When Au6 Bi1 Sc1 (space group P4/mmm) is calculated with SevenNet-l3i5 (machine-learned potential) (remark: doubtful: it relaxed to a cell whose proportions differ from the given one's by over 8%), the shear modulus (VRH average) is 12.76 GPa, the E$_{VRH}$ is 36.68 GPa, the c$_{11}$ is 107.9 GPa, the c$_{12}$ is 89.71 GPa, the c$_{13}$ is 91.32 GPa and the c$_{33}$ is 114.7 GPa. We ran r2SCAN+rVV10 on Au1 Cl2 Se6 (space group P-1) and found that its magnetization M is 0.00 Bohr magnetons per atom. We ran r2SCAN+rVV10 on Ag2 Cl9 Cs3 Pu1 (space group P-3m1) and found that its distance to the convex hull is 9 meV per atom, its cohesive energy (E$_{coh}$) is 3.51 eV atom⁻¹, its ρ is 4.37 g cm⁻³ and its SOC-corrected formation energy is -1.899 eV atom⁻¹. We ran r2SCAN+rVV10 on the (010) facet of C1 Mn2 Sc1 Si2 Y1 (space group Cm) (9.2 Å thick) and found that its density of states within about 0.2 eV of the Fermi energy is 0.559 states/eV per atom, its spin polarization ratio near the Fermi energy is -1.63 % and its largest atomic spin magnetic moment is 2.860 μ_B. When amorphous Ge$_{38}$Se$_{34}$S$_{28}$ is calculated with r2SCAN+rVV10 (remark: a learned potential made the glass; its conductivities tend to be high), the amorphous limit of thermal conductivity (Cahill–Pohl) at room temperature is 0.34 W/m-K, the high-T Cahill-Watson-Pohl minimum thermal conductivity is 0.34 W/m-K, the longitudinal elastic wave speed is 2.68 km s⁻¹ and the transverse sound velocity is 1.51 km s⁻¹. When electrons in Ca1 O5 Si2 (space group P-1) is calculated with HSE06+SOC, the S at carrier concentration 1e+18 cm⁻³ and T = 600 K is -482 μV/K, the S at carrier concentration 1e+19 cm⁻³ and T = 600 K is -287 μV/K and the S at carrier concentration 1e+20 cm⁻³ and T = 600 K is -116 μV/K. We ran r2SCAN on Hf1 N3 Zr2 (space group P-3m1) and found that its orbital-resolved DOS at E$_F$ for Hf 5d (eV⁻¹ per Hf atom) is 0.39, its orbital-resolved DOS at E$_F$ for Zr 4d (eV⁻¹ per Zr atom) is 0.56 and its orbital-resolved DOS at E$_F$ for N 2p (eV⁻¹ per N atom) is 0.11. When PdN2Se (space group Cmcm) is calculated with HSE06, the calculated electronic band gap is 0.00 eV. When Ho5 O12 Tc2 (space group C2/m) is calculated with r2SCAN (remark: 4f levels left out), the calculated minimum vertical gap between the valence and conduction bands is 0.21 eV. We ran r2SCAN on MnNi3Zn2 (space group P4/mmm) and found that its electron occupation of the 3d subshell per manganese atom is 5.7, its centroid of the occupied Mn 3d PDOS (E$_F$ = 0) is -2.85 eV, its electron occupation of the 3d subshell per nickel atom is 9.0, its centroid of the occupied Ni 3d PDOS (E$_F$ = 0) is -2.19 eV, its electron occupation of the 3d subshell per zinc atom is 10 and its centroid of the occupied Zn 3d PDOS (E$_F$ = 0) is -7.45 eV. We ran r2SCAN+rVV10 on Cs1 Ge1 O1 Rb1 Se2 (space group P-1) and found that its energy separation ΔE to the next valence band is 0.00 eV. We ran revTPSS on MgY2Ni4Si3 (space group P-4m2) (+0.5% biaxial strain in the (110) plane) and found that its density of states within about 0.2 eV of the Fermi energy is 0.664 states/eV per atom. We ran vdW-DF-C09 on the (010) facet of La1 O6 Sc1 Y2 (space group Cm) (7.4 Å thick) and found that its E$_{vac}$ − E$_{VBM}$ is 4.42 eV. When Tutton salt Tl$_2$Ni(SO$_4$)$_2$·6H$_2$O is calculated with r2SCAN+U, the elastic constant C$_{11}$ is 41.3 GPa, the elastic constant C$_{12}$ is 22.5 GPa, the elastic constant C$_{13}$ is 25.5 GPa, the elastic constant C$_{22}$ is 50.4 GPa, the elastic constant C$_{23}$ is 16.4 GPa and the elastic constant C$_{33}$ is 47.5 GPa. When OsSe$_2$ (osmium diselenide) (space group Pa-3) is calculated with r2SCAN, the a is 5.974 angstrom. In experiments on it, a = 5.945 Å (pyrite type). When HfN (hafnium nitride) (space group P6$_3$/mmc) is calculated with r2SCAN, the volume-specific absorption cross-section σ$_{abs}$/V of a small sphere in H₂O (400–700 nm) is 22 μm²/μm³ and the volume-specific absorption cross-section σ$_{abs}$/V of a small sphere in H₂O (700–1350 nm) is 7.3 μm²/μm³. We ran r2SCAN on Ni8PdS8 (space group Fm-3m) and found that its volume-specific absorption cross-section σ$_{abs}$/V of a small sphere in H₂O (400–700 nm) is 31 μm²/μm³ and its volume-specific absorption cross-section σ$_{abs}$/V of a small sphere in H₂O (700–1350 nm) is 9.4 μm²/μm³. When stannite copper magnesium tin sulfide is calculated with HSE06, the calculated minimum vertical gap between the valence and conduction bands is 1.48 eV. Experimentally, it has a band gap of 1.6 eV. We ran r2SCAN on ZrTi2Sb (space group Cmcm) and found that its size of the spin moment per titanium atom with spin-orbit interaction included is 0.68 μ_B. We ran r2SCAN on S1 Sc4 Se2 (space group Cmmm) and found that its orbital-resolved DOS at E$_F$ for Sc 3d (eV⁻¹ per Sc atom) is 0.73, its orbital-resolved DOS at E$_F$ for Se 4p (eV⁻¹ per Se atom) is 0.042 and its orbital-resolved DOS at E$_F$ for S 3p (eV⁻¹ per S atom) is 0.024. When HfP$_2$O$_7$ (hafnium pyrophosphate) (space group Pnnm) is calculated with r2SCAN, the electric field gradient V$_{zz}$ at Hf is 2.94 ×10²¹ V/m², the hafnium electric field gradient (EFG) asymmetry parameter is 0.81, the abs(C$_Q$) for Hf is 240 MHz, the highest-frequency Hf NQR line is 47.7 MHz, the electric field gradient V$_{zz}$ at P is 5.34 ×10²¹ V/m² and the phosphorus electric field gradient (EFG) asymmetry parameter is 0.05. When the NaN$_3$ (01-12)/Zr$_3$GeO$_8$ (001) heterojunction is calculated with r2SCAN+rVV10 with HSE06 band edges, the VBO (NaN$_3$ − Zr$_3$GeO$_8$) is 1.04 eV and the CBO (NaN$_3$ − Zr$_3$GeO$_8$) is 0.56 eV. We ran r2SCAN on Be1 F4 K1 Li1 (space group P6$_3$) and found that its elastic constant C$_{11}$ is 56.9 GPa, its elastic constant C$_{12}$ is 28.8 GPa, its elastic constant C$_{13}$ is 23.0 GPa, its elastic constant C$_{33}$ is 82.2 GPa and its elastic constant C$_{44}$ is 20.2 GPa. When Au1 Ga1 Sc1 Ti1 (space group P4mm) is calculated with r2SCAN, the (ρλ)_ab is 10.53 10⁻¹⁶ Ω m² and the ρ × λ parallel to the c axis is 18.08 10⁻¹⁶ Ω m². We ran HSE06 on Co1 Hf2 Sb1 (space group P2$_1$/m) and found that its calculated electronic band gap is 0.00 eV. When L10 PdAu is calculated with r2SCAN, the average QTAIM atomic volume of Pd is 15.1 Å3 and the average QTAIM atomic volume of Au is 17.2 Å3. We ran r2SCAN on a neutral gallium monovacancy in Au4 Ga4 Sr3 (space group Immm) (μ_Ga at the Ga-rich limit) and found that its ΔE$_f$ is 0.96 eV. We ran r2SCAN+SOC on Al3 Cl4 O4 V1 (space group Fmm2) and found that its largest atomic spin magnetic moment is 1.849 μ_B and its maximum magnitude of the site-projected orbital moment is 0.020 μ_B. When I6 Li1 Tl2 Y1 (space group Fm-3m) is calculated with r2SCAN, the atomic volume is 40.9 Å³ per atom. When O3 V1 Zn1 (space group P-1) is calculated with HSE06, the calculated minimum vertical gap between the valence and conduction bands is 2.84 eV. We ran r2SCAN+U+rVV10 on Br4 Cl2 K2 W1 (space group C2/m) and found that its chlorine 3p band centre (filled states only, valence band top at zero) is -2.77 eV. We ran r2SCAN+SOC on As1 Br6 Cu2 K1 (space group R-3) and found that its r²SCAN bandgap including SOC is 1.83 eV.